AuIn₂Cu₂Sb (R3̄m, No. 166) | r²SCAN | unit cell volume (hexagonal axes, Z = 3): 361.4 Å³ | volume per atom: 20.08 Å³
RuMn (Pm3̄m, No. 221) | PBE | unit cell volume (Z = 1): 26.76 Å³
Hf3Ti2C2N3 (R3m) | PBEsol | unit cell volume (hexagonal axes, Z = 3): 327.4 Å³ | volume per atom: 10.91 Å³
Ni2Pt2Al3Si5 (Fmm2) | PBEsol | unit cell volume (48 atoms): 708.3 Å³ | volume per atom: 14.76 Å³
boron arsenide (Fmm2, No. 42) | rev-vdW-DF2 | unit cell volume (Z = 4): 150.6 Å³
NaCuZrS₃ (Cmcm, No. 63) | r²SCAN | unit cell volume (Z = 4): 468.2 Å³
Be2Cd3Se2Te3 (R3m) | r²SCAN | unit cell volume (hexagonal axes, 30 atoms): 829.9 Å³
Nb₅Si₃B (P6₃/mcm, No. 193) | r²SCAN | unit cell volume (18 atoms): 265.9 Å³